Zn₂CdMgTe₄ (I4̄2m, tetragonal), hydrogen at an interstitial site, in the growth that favours it most by r2SCAN+rVV10 with HSE06 band edges => E_form at the VBM (q = +1) 1.01 eV, E_form at the VBM (q = -1) 3.09 eV
Ca on 4H-SiC(000-1) by r2SCAN with HSE06 band edges (remark: this method failed its lab check) => n-type Schottky barrier height 2.49 eV, p-type Schottky barrier height 0.64 eV
AgAlTe₂ (silver aluminum telluride) (I4̄2d, tetragonal), +1.6% uniaxial strain along [110], other dimensions held by Hartree-Fock => calculated min. direct gap 7.956 eV; vs experiment: unstrained AgAlTe2 (chalcopyrite, I-42d): band gap 2.27 eV (direct)
CoSrSeO₆ (C2, monoclinic) by r2SCAN+U => elastic constant C44 46.1 GPa, elastic constant C55 47.9 GPa, elastic constant C66 75.6 GPa, elastic constant C15 21.4 GPa, elastic constant C25 -22.1 GPa, elastic constant C35 1.4 GPa
U₂MnN₃ (Immm, orthorhombic) by r2SCAN meta-GGA => elastic constant C11 291 GPa, elastic constant C12 82.2 GPa, elastic constant C13 113 GPa, elastic constant C22 446 GPa, elastic constant C23 96.9 GPa, elastic constant C33 444 GPa
non-crystalline Zr₁₈.₁₈Al₁₈.₁₈O₆₃.₆₄ (at.%), tungsten-on-zirconium substitution, mean over sites, Fermi level at the valence band's top, against bcc W and ω-Zr by r2SCAN meta-GGA (remark: the same calculation in HSE06 failed its lab check; a learned potential made the glass) => ΔEf (charge state +2) 0.95 eV, ΔEf (charge state +1) 3.19 eV, ΔEf (charge state 0) 6.09 eV, ΔEf (charge state -1) 9.66 eV
Bi₃O₃S (R3̄, rhombohedral), free carriers (electrons) by HSE06 + spin-orbit coupling => Seebeck coefficient (1e+18 cm⁻³ doping, 300 K) 0 uV/K, Seebeck coefficient (1e+19 cm⁻³ doping, 300 K) -1 uV/K, Seebeck coefficient (1e+20 cm⁻³ doping, 300 K) -4 uV/K, Seebeck coefficient (1e+21 cm⁻³ doping, 300 K) -19 uV/K
Ba5RhAu2 (Pbam) by r2SCAN meta-GGA => Bader partial charge averaged over Ba sites 1.01 e, Bader partial charge averaged over Rh sites -1.90 e, Bader partial charge averaged over Au sites -1.57 e
C₁₂H₁₄Br₂N₂O₄Zn (P1̄, triclinic) by r2SCAN+rVV10 shifted to the HSE06 gap => static refractive index n(0) 1.77, electronic dielectric constant 3.15, 589 nm refractive index 1.82, birefringence in the long-wavelength limit 0.100, birefringence value (Δn) at λ = 589 nm 0.113, νd 21
InAuCd₂Te₄ (Pmn2₁, orthorhombic) by r2SCAN+rVV10 => ρ_calc 6.46 g/cm^3, decomposition energy (negative if stable) 46 meV/atom, E_coh per atom 2.76 eV/atom
InSbSe₄ (P2/m, monoclinic) by HSE06 + spin-orbit coupling => intrinsic thermopower at room temperature with a scattering rate proportional to the density of states -155 uV/K, intrinsic thermopower at 600 K with a scattering rate proportional to the density of states -132 uV/K, intrinsic thermopower at 900 K with a scattering rate proportional to the density of states -134 uV/K
UDy₂C₃ (C2/m, monoclinic) by r2SCAN meta-GGA => average volume per atom 16.0 Å³ per atom
Ba2Sr2Ti2Te7Se (P1), at 4 GPa by optB88-vdW => calculated bandgap 0.62 eV
LiGeP (R3m, rhombohedral) by DFT (PBEsol) => VRH shear modulus G 27.31 GPa, aggregate Young's modulus Y (VRH) 67.83 GPa, elastic modulus C11 124.8 GPa, elastic modulus C12 24.39 GPa, elastic modulus C13 19.98 GPa
Pt8ZnB2 (C2/m) by r2SCAN meta-GGA => Bader partial charge averaged over Pt sites -0.26 e, Bader partial charge averaged over Zn sites 0.72 e, Bader partial charge averaged over B sites 0.69 e
Zn₄Au₂Cu₃ (C2/m, monoclinic) by r2SCAN meta-GGA => formation energy from the elements -0.15 eV/atom